At the r²SCAN level, Zr3TaC2N2 [R-3m] shows an interband ε2 (0.5 eV) of 79, an interband ε2 (0.75 eV) of 26, an interband ε2 (1 eV) of 10, an interband ε2 (1.25 eV) of 5.0, an interband ε2 (1.5 eV) of 2.8 and an interband ε2 (2 eV) of 2.3.
According to r2SCAN+SOC, C7NClF4 [Pca2_1] has a valence spin splitting of 0.00 meV and a conduction spin splitting of 0.00 meV.
At the r²SCAN level, Fe3IrPt6 [P2_1/m] shows a mean Bader charge (Fe) of 0.89 e, a mean Bader charge (Ir) of -0.05 e and a mean Bader charge (Pt) of -0.44 e.
According to r²SCAN, Pt2Au [I4/mmm] has a colour CIELAB (L*) of 87, a colour CIELAB (a*) of 1, a colour CIELAB (b*) of 4 and a colour CIELAB (C*) of 5.
According to r²SCAN, Sc4RhZnGa2 [R-3m] has a resistivity times mean free path along worst axis of 18.4 ×10⁻¹⁶ Ω m².
At the GGA-PBEsol level, SrCaNI [P-3m1] (P3m1-ordered, unlike-pair fraction 50%) shows an energy of formation of -1.29 eV/atom.
At the r2SCAN+rVV10 level, Li2InSbBr6 [R-3] shows a nearest neighbours (Li–Br) of 2.71 Å, a nearest neighbours (Sb–Br) of 2.81 Å and a nearest neighbours (In–Br) of 3.23 Å.
At the r2SCAN+rVV10 level, Ca2HgZnS4 [I-42m] shows a calculated Kane energy of the transition across the least direct gap of 5.55 eV.
At the r²SCAN level, ordered Zr0.75Ti0.25Fe2 [R3m] shows a magnetisation of 0.94 T and a spin polarisation at Fermi level of 4 %.
At the r²SCAN level, SrMgPt2Zn [I-4m2] shows a unscreened plasma energy of free electrons of 4.86 eV, a least unscreened plasma energy over polarisations of 4.40 eV, a lowest plasmon of 6.69 eV, a sunlight absorbed by an opaque piece of 42 %, a daylight through a 10 nm film of 27 % and a width of hyperbolic range of 0.00 eV.
At the HSE06+SOC level, Cs2Se3 [Cmc2_1] shows a undoped carriers of each sign (900 K) of 1.2e+16 per cm³.
At the r²SCAN level, Fe3Co [Cmmm] shows a wavelength (dip in reflectance) of 410 nm and a reflectance (dip in reflectance) of 50 %.